r2SCAN gives Ca2MnN3 in C2/c a calcium phonon band centre of 202 cm-1, a manganese phonon band centre of 350 cm-1 and a nitrogen phonon band centre of 452 cm-1.
r2SCAN gives Mn2Hf3S8 in No. 12 a manganese phonon band centre of 146 cm-1, a hafnium phonon band centre of 110 cm-1 and a sulfur phonon band centre of 248 cm-1.
r2SCAN+U predicts that La5Mo2O12 in No. 1 has a lanthanum phonon band centre of 139 cm-1, a molybdenum phonon band centre of 235 cm-1 and an oxygen phonon band centre of 383 cm-1.
r2SCAN predicts that double perovskite Sr2YSbO6 has a strontium phonon band centre of 129 cm-1, an yttrium phonon band centre of 211 cm-1, an antimony phonon band centre of 249 cm-1 and an oxygen phonon band centre of 401 cm-1.
r2SCAN predicts that Sr2ScAlO5 in Ima2 has a strontium phonon band centre of 134 cm-1, a scandium phonon band centre of 302 cm-1, an aluminum phonon band centre of 481 cm-1 and an oxygen phonon band centre of 403 cm-1.
r2SCAN gives AgCuPdF6 in No. 102 a silver phonon band centre of 116 cm-1, a copper phonon band centre of 238 cm-1, a palladium phonon band centre of 170 cm-1 and a fluorine phonon band centre of 247 cm-1.
r2SCAN predicts that Ni3Sn-type ZrNi3 has a zirconium phonon band centre of 175 cm-1 and a nickel phonon band centre of 196 cm-1.
r2SCAN+rVV10 predicts that ScBr3 in R-3 has a scandium phonon band centre of 214 cm-1 and a bromine phonon band centre of 111 cm-1.
r2SCAN gives Na2CeCdO4 in No. 10 a sodium phonon band centre of 183 cm-1, a cerium phonon band centre of 161 cm-1, a cadmium phonon band centre of 120 cm-1 and an oxygen phonon band centre of 334 cm-1.
r2SCAN predicts that NaCaSiO3(OH) in No. 4 has a sodium phonon band centre of 182 cm-1, a calcium phonon band centre of 228 cm-1, a hydrogen phonon band centre of 1584 cm-1, a silicon phonon band centre of 580 cm-1 and an oxygen phonon band centre of 462 cm-1.
r2SCAN+rVV10 predicts that Cd3TeS2 in No. 43 has a cadmium phonon band centre of 97 cm-1, a tellurium phonon band centre of 112 cm-1 and a sulfur phonon band centre of 244 cm-1.
r2SCAN gives V4SiSe4S4 in F-43m a first moment of the normalized phonon density of states of 228 cm-1, a Debye temperature from the mean lattice vibrational frequency of 438 K, a width of the largest phonon bandgap of 42 cm-1, a zero-point energy of 42.4 meV/atom and a specific heat at constant volume at 298 K of 0.427 J/(g K).
r2SCAN gives antiperovskite Y3SnC an yttrium phonon band centre of 143 cm-1, a tin phonon band centre of 98 cm-1 and a carbon phonon band centre of 442 cm-1.
r2SCAN gives Ba3AgBiO6 in R-3c a silver phonon band centre of 74 cm-1, a barium phonon band centre of 103 cm-1, a bismuth phonon band centre of 155 cm-1 and an oxygen phonon band centre of 322 cm-1.
r2SCAN gives HfAl4C4 in No. 164 a first moment of the normalized phonon density of states of 446 cm-1, a Debye temperature from the mean lattice vibrational frequency of 857 K, a width of the largest phonon bandgap of 20 cm-1, a zero-point energy of 83.0 meV/atom and a specific heat at constant volume at 298 K of 0.456 J/(g K).
r2SCAN predicts that YAuGeS3 in No. 62 has an yttrium phonon band centre of 134 cm-1, a gold phonon band centre of 69 cm-1, a germanium phonon band centre of 121 cm-1 and a sulfur phonon band centre of 233 cm-1.
r2SCAN gives cementite-type Pd3Si a palladium phonon band centre of 136 cm-1 and a silicon phonon band centre of 311 cm-1.
r2SCAN gives Na6BeS4 in P63mc a sodium phonon band centre of 168 cm-1, a beryllium phonon band centre of 419 cm-1 and a sulfur phonon band centre of 205 cm-1.
r2SCAN+U gives betaII-Li2MnSiO4 a lithium phonon band centre of 435 cm-1, a manganese phonon band centre of 198 cm-1, a silicon phonon band centre of 580 cm-1 and an oxygen phonon band centre of 483 cm-1.
r2SCAN+rVV10 predicts that SnVS3 in No. 62 has a tin phonon band centre of 88 cm-1, a vanadium phonon band centre of 181 cm-1 and a sulfur phonon band centre of 236 cm-1.
r2SCAN predicts that SrAl2(P2O7)2 in No. 2 has a strontium phonon band centre of 112 cm-1, an aluminum phonon band centre of 414 cm-1, a phosphorus phonon band centre of 661 cm-1 and an oxygen phonon band centre of 550 cm-1.
r2SCAN predicts that Ni8Ge in No. 139 has a nickel phonon band centre of 205 cm-1 and a germanium phonon band centre of 175 cm-1.
r2SCAN predicts that K2Mo2O7 in P-1 has a potassium phonon band centre of 121 cm-1, a molybdenum phonon band centre of 279 cm-1 and an oxygen phonon band centre of 436 cm-1.
r2SCAN predicts that Ba2Sc2O5 in No. 123 has a barium phonon band centre of 99 cm-1, a scandium phonon band centre of 303 cm-1 and an oxygen phonon band centre of 346 cm-1.